When Bi$_{8}$Te$_{3}$S$_{9}$ (space group Pm) is calculated with HSE06+D3(BJ), the unit cell volume (20 atoms) is 516.6 Å³ and the volume per atom is 25.83 Å³. When TiO$_{2}$ (titania) (space group P3$_{2}$21) is calculated with GGA-PBE, the unit cell volume is 180.2 Å³ and the number of atoms in the cell is 9. We ran r²SCAN on Ca2SnSeI4 (space group Cmcm) and found that its volume of the unit cell (32 atoms) is 1324 Å³ and its volume per atom is 41.36 Å³. When Bi$_{2}$Rh$_{2}$Li$_{3}$Na (space group P-4m2) is calculated with r²SCAN, the cell volume is 138.6 Å³ and the number of atoms in the cell is 8. We ran HSE on Zn$_{4}$Mg$_{15}$O$_{19}$ (space group R-3) and found that its unit-cell volume (hexagonal axes, 228 atoms) is 2139 Å³. We ran PBE0 on B2 AuTm and found that its unit-cell volume (Z = 1) is 44.26 Å³. When BiVTe (space group Pmn2$_{1}$) is calculated with GGA-PBEsol (remark: not the ground state), the conventional cell volume is 146.5 Å³ and the number of atoms in the cell is 6. When Zr$_{3}$Ge$_{3}$Ta$_{2}$C$_{2}$ (space group Fmmm) is calculated with GGA-PBEsol, the cell volume V is 650.0 Å³ and the number of formula units Z is 4. When Ga$_{3}$In$_{2}$Na$_{5}$O$_{10}$ (space group C2/m) is calculated with r²SCAN, the cell volume is 443.2 Å³ and the number of formula units Z is 2. We ran GGA-PBEsol on SrC$_{2}$N$_{2}$Se$_{2}$ (space group C2/c) and found that its volume of the unit cell is 563.6 Å³, its number of formula units Z is 4 and its volume per atom is 20.13 Å³. When AlReSi (space group I4mm) is calculated with r²SCAN, the unit cell volume is 80.76 Å³ and the number of formula units Z is 2. When SnCdSbP (space group Cc) is calculated with r2SCAN+rVV10, the unit cell volume (Z = 4) is 471.0 Å³. We ran GGA-PBEsol on NbHfSc$_{2}$O (space group P4/mmm) and found that its volume of the conventional unit cell is 83.75 Å³, its number of atoms in the cell is 5 and its volume per atom is 16.75 Å³. When WNbTa$_{2}$C$_{3}$ (space group R3m) is calculated with PET-OMat-S (machine-learned potential), the cell volume (hexagonal axes, 21 atoms) is 256.2 Å³ and the volume per atom is 12.20 Å³. We ran GGA-PBEsol on Sn$_{2}$C$_{7}$Si (space group Cm) and found that its volume of the unit cell is 202.9 Å³, its number of atoms in the cell is 20 and its volume per atom is 10.14 Å³. We ran r²SCAN on Al$_{6}$InAs$_{3}$Sb$_{4}$ (space group R3m) and found that its conventional cell volume (hexagonal axes, 42 atoms) is 1149 Å³.